DFT results

tetragonal IrRuLaP2 (space group No. 119) was studied in DFT-r2SCAN, where its Ir–P nearest-neighbor distance equals 2.33 Å, its Ru–P nearest-neighbor distance equals 2.33 Å and its La–P nearest-neighbor distance equals 3.25 Å. BaCl2 (001)/InSb (111)A was studied in r2SCAN+rVV10, where its work of separation equals 0.54 J m⁻² and its closest atomic contact across the interface equals 2.76 Å. Within DFT-r2SCAN, a dilute Mo solute in La3Ir3O11 (space group Pn-3) (remark: it replaces Ir; with a chemical potential of -0.71 eV for the replaced atom) is found to have a solution energy relative to the elemental solute of -5.04 eV. Within r2SCAN+rVV10, monoclinic RhTl5O4 (space group No. 12) is found to have a density of states at the Fermi level with spin-orbit coupling of 0.28 per eV per atom. Substitutional K on the Ba site (K_Ba) in rock salt barium monosulfide (space group No. 225) was studied in r2SCAN+rVV10 with HSE06 band edges (remark: further charges may be stable), where its PL FWHM (300 K, electron capture, initial charge 0) equals 0.37 eV. Conduction electrons in triclinic SrGe2O5 (space group No. 2) was studied in HSE06+SOC, where its peak thermoelectric power factor per relaxation time at room temperature equals 2.4 ×10¹⁰ W/(m K² s), its peak thermoelectric power factor per relaxation time at 600 K equals 6.7 ×10¹⁰ W/(m K² s) and its peak thermoelectric power factor per relaxation time at 900 K equals 12 ×10¹⁰ W/(m K² s). Within DFT-r2SCAN, IrSi4P4 (space group P1) is found to have an Ir 5d electron count per atom (filled states) of 8.0, an E_F-referenced center of mass of the occupied Ir 5d partial DOS of -4.77 eV, a Si 3p electron count per atom (filled states) of 2.5, a P 3p electron count per atom (filled states) of 3.6 and an E_F-referenced center of mass of the occupied P 3p partial DOS of -5.84 eV. Within DFT-r2SCAN, RuAl2 (space group I4/mmm) is found to have a B_0 of 185 GPa. Within DFT-HSE06, PdPtTe (space group C2/m) is found to have a calculated band gap of 0.0 eV. triclinic C28H22N4 (space group No. 2) was studied in r2SCAN+rVV10, where its electron effective mass equals 1.70 m_0. AgAuF5 (space group C2/c) was studied in DFT-HSE06, where its maximum absolute local magnetic moment on Ag (atomic-sphere integration) equals 0.58 μB. monoclinic C7H5BrO2 (space group No. 15) was studied in r2SCAN+SOC, where its SOC-corrected r2SCAN band gap equals 3.37 eV. orthorhombic GaH2Cl3 (space group No. 63) was studied in r2SCAN+rVV10, where its hole effective mass along the b axis equals 2.0 m_0, its hole effective mass along the c axis equals 8.0 m_0 and its hole effective mass along the a axis equals 14 m_0. tetragonal CuAg2SbTe4 (space group No. 121) was studied in DFT-HSE06, where its calculated band gap equals 0.0 eV. Within DFT-r2SCAN, orthorhombic In5Pd6Y (space group No. 65) is found to have an Y 4d electron count per atom (filled states) of 2.0, an E_F-referenced center of mass of the occupied Y 4d partial DOS of -3.08 eV, a Pd 4d electron count per atom (filled states) of 9.4, an E_F-referenced center of mass of the occupied Pd 4d partial DOS of -3.33 eV, an In 5s electron count per atom (filled states) of 1.0 and an E_F-referenced center of mass of the occupied In 5s partial DOS of -6.56 eV. Within r2SCAN+SOC, hexagonal Co7W (space group No. 187) is found to have a spin magnetization μ₀M of 1.15 T. Within r2SCAN+rVV10, triclinic C12H8P8 (space group No. 2) is found to have a hole effective mass m_h* at 8° from [100] of 1.7 m_0, a hole eff. mass (7° from ab-plane normal) of 3.9 m_0 and an effective hole mass at 5 degrees from the direction perpendicular to the a–c plane of 10 m_0. Within DFT-r2SCAN, AlTa2C MAX phase is found to have a T_c using a Morel–Anderson pseudopotential μ* of 0.10 of 0.16 K and a T_c using a Morel–Anderson pseudopotential μ* of 0.16 of 0.00 K. monoclinic BiGdBa2O6 (space group No. 12) was studied in r2SCAN shifted to the HSE06 gap, where its index of refraction at 589 nm along a principal axis tilted 33° from b equals 2.10, its index of refraction at 46° to the a-axis for a wavelength of 589 nm equals 2.11 and its refractive index n in the crystallographic c direction at λ = 589 nm equals 2.12. Within anisotropic Eliashberg theory in PBEsol, trigonal AlLaGe2 (space group No. 164) is found to have an anisotropic Eliashberg T_c of 3.2 K. orthorhombic TcFr3O4 (space group No. 31) was studied in r2SCAN+rVV10, where its enthalpy of formation equals -1.7 eV per atom. Within r2SCAN, from the optical spectrum, La5Se7 (space group C2/m) is found to have a plasma frequency of the Drude term of 1.76 eV. Within r2SCAN+rVV10, a (1 0 5) slab of tetragonal BiNd2O2 (space group No. 139) is found to have a WF of 3.5 eV. Within DFT-r2SCAN, a (1 0 3) slab of tetragonal Ni2YSi2 (space group No. 139) (top layer Ni, then Si) is found to have an outward shift δz of outer Ni atoms with respect to mid-slab of -0.33 Å. A sheet of Ca2PbI6 (space group P-31m) (1 layer) was studied in r2SCAN+D3(BJ), where its cleavage energy equals 0.2 J m⁻². C16H15FO4 (space group P-1) was studied in DFT-HSE06, where its calculated band gap equals 3.3 eV. cubic Rh2VSc (space group No. 225) (double counting: fixed, bands: r2scan, kelvin: 600) was studied in r2SCAN+DMFT at 600 K with a fixed double counting, where its magnetic-ion contribution to the states at the poorer edge of the DMFT gap (0 if there is no gap or a wide band sets it) equals 0.00 %. Within r2SCAN+rVV10, Ge (110)/BaZnO2 (01-12) is found to have a work of separation of 1.49 J m⁻², a closest atomic contact across the interface of 1.83 Å and a potential step due to the interface dipole of 1.98 eV. A neutral vacancy on the O sublattice (V_O) in monoclinic CuSrAs2O7 (space group No. 14) (in the oxygen-rich limit, 4e position at fractional coordinates 0.1, 0.16, 0.89) was studied in DFT-r2SCAN, where its formation energy equals 2.0 eV. Within r2SCAN+rVV10, monolayer GeS on Cd(0001) is found to have an unrelaxed interfacial cleavage energy of 0.497 J m⁻², an out-of-plane spacing between the 2D layer and the electrode of 3.093 Å, a work function Φ of the contact of 3.889 eV and a shift of the vacuum level caused by the 2D overlayer of 0.111 eV. A (0 0 1) slab of orthorhombic Sn6NiDy2 (space group No. 65) (top layer NiSn4, then Dy2Sn2) was studied in DFT-r2SCAN, where its WF equals 4.6 eV. Within DFT-r2SCAN, tetragonal AlMg4Ba2Ge3 (space group No. 115) is found to have an enthalpy of formation of -0.4 eV per atom.